Calculated properties

Q: What does GGA-PBE give for Ca2N (R-3m)?
A: The volume of the conventional unit cell (hexagonal axes, 9 atoms) is 216.6 Å³.

Task: estimate the r²SCAN result for Y2SnC (R-3m).
Answer: volume of the unit cell (hexagonal axes, 12 atoms) 269.8 Å³

Task: estimate the HSE result for Y₂CrFe₃Co₂C₂ (Fmmm) (remark: doubtful: the cell isn't fully relaxed).
Answer: conventional cell volume 548.2 Å³, number of atoms in the cell 40 and volume per atom 13.71 Å³

Task: estimate the r2SCANh result for AgO (P2₁/c).
Answer: unit-cell volume (8 atoms) 108.2 Å³

Task: estimate the r²SCAN result for Cu₂InAlS₃Se (P1).
Answer: unit cell volume 164.0 Å³ and number of formula units Z 1

Task: estimate the r2SCAN+U result for RbMn₄Se₈ (R3̄m).
Answer: cell volume V (hexagonal axes) 1190 Å³ and number of atoms in the cell 39

Task: estimate the HSE06+D3 result for catangasite (Ca₃Ga₃TaSi₂O₁₄).
Answer: volume of the conventional unit cell 277.2 Å³ and number of formula units Z 1

Task: estimate the PET-MAD-S 1.6 (machine-learned potential) result for Hf₅ZrN₆ (P2/m).
Answer: volume of the unit cell 140.6 Å³, number of formula units Z 1 and volume per atom 11.72 Å³

Q: What does HSE give for LiYSSe (R3m)?
A: The unit-cell volume (hexagonal axes) is 259.3 Å³ and the number of atoms in the cell is 12.

Task: estimate the WC result for MgGe3O4 (P21/m).
Answer: volume of the conventional unit cell 213.0 Å³ and number of formula units Z 2

Q: What does GGA-PBE give for PrPdSn (Pnma)?
A: The unit-cell volume (12 atoms) is 290.4 Å³.

Q: What does r²SCAN give for VCoRhGa (F4̄3m)?
A: The volume of the conventional unit cell is 205.6 Å³ and the number of atoms in the cell is 16.

Task: estimate the HSE result for Mn₄FeRu₃Ni₄Sn₄ (P4̄3m).
Answer: unit cell volume (Z = 1) 231.3 Å³

Q: What does optB88-vdW give for Hf₂SbAsBi₂ (P4mm)?
A: The cell volume is 156.8 Å³ and the number of formula units Z is 1.

Task: estimate the GGA-PBEsol result for PdTeSe (P2₁/m).
Answer: volume of the conventional unit cell 129.3 Å³ and number of atoms in the cell 6

Q: What does HSE give for Cd₅SnS₄Se₂ (P3̄m1)?
A: The unit cell volume is 262.2 Å³ and the number of formula units Z is 1.

Q: What does optB88-vdW give for CuO (P4₂/mmc)?
A: The conventional cell volume (4 atoms) is 44.38 Å³.

Q: What does rev-vdW-DF2 give for HfSTe (P2/m)?
A: The unit cell volume (Z = 2) is 156.5 Å³.

Task: estimate the r²SCAN result for B2 RuGa (Pm3̄m).
Answer: unit-cell volume 26.95 Å³, number of formula units Z 1 and volume per atom 13.48 Å³

Task: estimate the r2SCAN+rVV10 result for Co₃MnSe₄ (P3̄m1).
Answer: volume of the unit cell 143.0 Å³ and number of atoms in the cell 8

Q: What does r²SCAN give for HfNi₂Ga (Immm)?
A: The unit cell volume (Z = 2) is 109.3 Å³.

Q: What does GGA-PBEsol give for Ga₄B₃As₇ (R3m)?
A: The unit cell volume (hexagonal axes, 42 atoms) is 781.8 Å³.

Task: estimate the GFN1-xTB (tight binding) result for AgCl (P6₃mc).
Answer: cell volume 110.7 Å³ and number of formula units Z 2

Q: What does GGA-PBEsol give for ZrTiSi (P6̄2m)?
A: The unit cell volume (Z = 3) is 154.5 Å³.

Q: What does GGA-PBEsol give for Ru₄GeSi₃ (R3)?
A: The conventional cell volume (hexagonal axes, 24 atoms) is 317.4 Å³.

Q: What does rigid-ion Morse (force field) give for Mg5ZnO6 (P-6m2)?
A: The cell volume (12 atoms) is 134.5 Å³.

Task: estimate the rVV10 result for C₈H₄N₂Se₂ (P2₁/c).
Answer: conventional cell volume 392.5 Å³ and number of formula units Z 2

Q: What does MACE-MPA-0 (machine-learned potential) give for TiVNi2Si3Ge (C2/m) (remark: doubtful: it relaxed to a cell whose proportions differ from the given one's by over 8%)?
A: The volume of the conventional unit cell is 201.3 Å³, the number of formula units Z is 2 and the volume per atom is 12.58 Å³.

Q: What does GGA-PBEsol give for CsCl-type RuSi (Pm3̄m)?
A: The cell volume is 24.67 Å³, the number of formula units Z is 1 and the volume per atom is 12.33 Å³.

Task: estimate the MACE-MPA-0 (a learned potential that was trained on PBE), at its own relaxed structure and not DFT's result for pyrite-type NiSe₂ (Pa3̄).
Answer: cell volume (Z = 4) 208.1 Å³ and volume per atom 17.34 Å³

Q: What does GGA-PBEsol give for Zn7Se6Te (R3m)?
A: The unit cell volume (hexagonal axes, Z = 3) is 971.1 Å³ and the volume per atom is 23.12 Å³.

Q: What does PET-OMat-S (machine-learned potential) give for HfTa₂C₃ (P3̄m1)?
A: The conventional cell volume is 69.66 Å³ and the number of formula units Z is 1.